Computed values

When Hf3Se8Ti (#166) is calculated with rev-vdW-DF2, the cell volume V (hexagonal axes) is 891.2 Å³ and the number of formula units Z is 3.
We ran EAM (force field) on hcp Al and found that its unit cell volume (2 atoms) is 33.97 Å³.
When I3Ir2La4 (#164) is calculated with r²SCAN+rVV10, the unit cell volume (Z = 1) is 298.0 Å³ and the volume per atom is 33.11 Å³.
When K3Sb4Y3 (#220) is calculated with DFT-r2SCAN, the volume of the unit cell is 1484 Å³ and the number of atoms in the cell is 40.
When MgMoSe4 (#15) is calculated with vdW-DF-cx, the unit cell volume is 592.9 Å³, the number of formula units Z is 4 and the volume per atom is 24.70 Å³.
We ran DFT-PBEsol on Pb5S2SeTe2 (I4mm) and found that its unit cell volume is 595.7 Å³ and its number of formula units Z is 2.
We ran MS0 on AuCaZn2 (#160) and found that its cell volume V (hexagonal axes, Z = 3) is 254.5 Å³.
We ran PET-MAD-S 1.6 (machine-learned potential) on Cl4F2LuY (#5) and found that its unit cell volume is 321.0 Å³ and its number of atoms in the cell is 16.
We ran DFT (LDA) on AlGaO3 (#8) and found that its volume of the unit cell (20 atoms) is 195.3 Å³.
We ran DFT-r2SCAN on AgCl6Os (#84) and found that its cell volume (16 atoms) is 405.1 Å³ and its volume per atom is 25.32 Å³.
We ran DFT-r2SCAN on BaC4CsCu (#160) and found that its unit cell volume (hexagonal axes, Z = 3) is 554.4 Å³ and its volume per atom is 26.40 Å³.
We ran DFT-r2SCAN on O3SrTe (#160) and found that its conventional cell volume (hexagonal axes, Z = 3) is 274.8 Å³ and its volume per atom is 18.32 Å³.